Simulation summary

Within r2SCAN + SOC, holes in MoDyB4 (Pbam) (remark: The undoped crystal's own electrons and holes change the coefficient by 10 μV/K or more up to 10¹⁸ per cm³ at 300 K, up to 10¹⁹ at 600 K and up to 10²⁰ at 900 K, and the second set's often at heavier doping and lower temperature too. Those values, of which some even have their sign reversed, hang on the gap, and on giving electrons and holes the same relaxation time. r2SCAN usually makes a gap too narrow. In the DFT code and without spin-orbit coupling, HSE06 gives these bands a gap of 0.49 eV) is found to have a thermoelectric power at 900 K and a carrier density of 1e+18 cm⁻³ of -10 μV/K, a thermoelectric power at 900 K and a carrier density of 1e+19 cm⁻³ of 12 μV/K, a thermoelectric power at 900 K and a carrier density of 1e+20 cm⁻³ of 156 μV/K and a thermoelectric power at 900 K and a carrier density of 1e+21 cm⁻³ of 116 μV/K.
SnGaInO5 (P2/m) was studied in r2SCAN, where its modulus of rigidity equals 64.5 GPa, its Young's modulus equals 170 GPa, its Poisson's ratio σ equals 0.32, its density equals 6.20 g cm⁻³, its bulk modulus B equals 151 GPa and its elastic anisotropy index Aᵁ equals 0.73.
Within r2SCAN, Ga5Pd3Sc2 (Cmc21) is found to have a volume of 16.7 Å^3/atom.
the Ta2N (0001)/InSb (111)A contact was studied in r2SCAN+rVV10 with HSE06 band edges (remark: this method failed a lab check: a barrier's change between two metals on one substrate), where its electron Schottky barrier equals 0.04 eV.
Within r2SCAN+rVV10, a-(SiO2)0.71(B2O3)0.155(P2O5)0.135 (remark: a learned potential made the glass; the cells have voids) is found to have a dielectric constant (electronic part) of 2.18 and a zero-frequency dielectric constant of 3.92.
Within r2SCAN+rVV10, Ta2Si (101) deposited on AgCuS (010) (remark: this method failed a lab check: work of separation) is found to have a W_sep of 2.53 J/m^2.
Within HSE06, as a correction to r2SCAN+rVV10, the (010) surface of Ca2ZnS3 (Cc) is found to have a surface HSE06 ionisation potential (IP) of 6.05 eV and a surface electron affinity χ calculated with HSE06 of 2.49 eV.
CsHF (I4/mmm) was studied in HSE06, where its theoretical Eg^dir equals 7.36 eV and its bandgap calculated with spin–orbit coupling (SOC) equals 7.31 eV.
SrAg2SnGe (Imm2) was studied in PET-OMat-S (machine-learned potential), where its softest optical mode frequency at q = 0 (negative if unstable) equals 54.32 cm^-1.
Within PBEsol, MgHg3S3Te (Pmn21) is found to have a softest optical mode frequency at q = 0 (negative if unstable) of 20.20 cm^-1.
In3TlNa2I6 (C2/m) was studied in r2SCAN+rVV10, where its n(I 5p) per atom summed over filled states equals 5.4 and its I 5p-band center vs. VBM (occupied states) equals -2.40 eV.
Within r2SCAN+rVV10, a (010)-oriented surface of Bi2PtPdSr (P21/m) (terminated by Bi2PtPdSr over Bi2PtPdSr) is found to have a scalar surface stress ½ Tr f (positive if tensile) of 2.3 N/m.
ordered LiTa1.5Nb1.5O8 (C2) was studied in MACE-MPA-0 (machine-learned potential), where its formation energy equals -2.84 eV per atom.
Mg2Ba5 (Ibam) was studied in r2SCAN, where its formation energy equals -0.01 eV per atom.
C9H16DyNaO9 (P-1) was studied in r2SCAN+rVV10, where its dNN(H–O) equals 1.02 Å, its dNN(H–C) equals 1.09 Å, its dNN(C–O) equals 1.25 Å, its dNN(Dy–O) equals 2.32 Å and its dNN(Na–O) equals 2.32 Å.
Co2KSe3 (P21/m) was studied in r2SCAN, where its zz component of the K electric-field-gradient tensor in its principal axis system equals -1.51 ×10²¹ V/m², its quadrupole asymmetry parameter for potassium equals 0.75, its magnitude of the K quadrupole coupling constant equals 2.21 MHz and its highest-frequency K NQR line equals 1.20 MHz.
Al6AuGd2Si4 (R-3m) was studied in r2SCAN, where its net magnetization equals 0.65 T and its DOS spin polarization at EF equals 11 %.
Cu3Ba2As4 (Ibam) was studied in r2SCAN, where its bare conduction-electron plasma energy Ep equals 2.64 eV, its minimum Drude plasma frequency over polarization directions equals 2.20 eV, its lowest plasmon energy ħω_pl equals 12.82 eV, its solar-weighted absorptance of an optically thick sample equals 60 %, its luminous transmittance of a 10 nm thick film equals 30 % and its width of the photon-energy range with hyperbolic dispersion equals 0.00 eV.
SnV2C MAX phase was studied in r2SCAN, where its V spin moment magnitude (with SOC) equals 0.20 μ_B.
NiCdCs2F6 (Fm-3m) was studied in r2SCAN+U, where its VB1–VB2 splitting in the spin channel of the VBM equals 0.18 eV.
Within r2SCAN+rVV10 shifted to the HSE06 gap, HgCu2SiTe3Se (Cm) is found to have a theoretical optical absorption onset relative to Eg of 0.21 eV, a photon energy hν at the 10 per micron onset of direct absorption of 1.83 eV, an α_dir(589 nm) of 18 per μm and an ideal PCE at 0.5 μm absorber thickness (direct transitions only) of 20.2 %.
Pnnm CaCl2(100) on Cm B4C(010) was studied in r2SCAN+rVV10, where its shortest film–substrate distance equals 1.81 Å and its interfacial dipole energy equals 1.23 eV.
NpAlBa2S6 (Fm-3m) was studied in r2SCAN, where its real part ε1 of the complex permittivity for 633 nm light equals 5.9 and its dielectric loss factor ε″ at 633 nm wavelength equals 3.2.
Within r2SCAN, crystalline Mo3AlC4 on amorphous HfO2 with 4.5 O/nm² between them (remark: a learned potential made the glass; this method failed its lab check) is found to have a Φm,eff of 4.253 eV.